Computed values

1. AuPtZr4 (P4/mmm): rev-vdW-DF2 density of states within about 0.4 eV of the Fermi level 0.679 states/eV per atom